Computed values

BaZnO2 (P3121) by r2SCAN meta-GGA -> net magnetic moment 0.00 μB/formula unit